Simulation summary

Cl$_{6}$KNaNb (space group P-31c) by r2SCAN+rVV10 -> hole mass (in the ab plane) 6.1 m_e, hole mass (along c) 8.7 m_e